Calculated properties

r²SCAN's bands fitted to HSE06's (with spin-orbit coupling) run on Ra3SnO (space group Pm-3m, cubic), temperature: 300, bands: hse06, doping: 20 finished: HSE06+SOC band gap of the bands used (negative for band overlap) = 0.04 eV
r²SCAN's bands fitted to HSE06's (with spin-orbit coupling) run on arsenious sulfide (space group R-3m, rhombohedral), temperature: 600, bands: hse06, doping: 21 finished: HSE06+SOC band gap of the bands used (negative for band overlap) = 1.22 eV
r²SCAN's bands fitted to HSE06's (with spin-orbit coupling) run on LaGaOSe2 (space group Pca2_1, orthorhombic), temperature: 900, bands: hse06, doping: 19 finished: HSE06+SOC band gap of the bands used (negative for band overlap) = 2.46 eV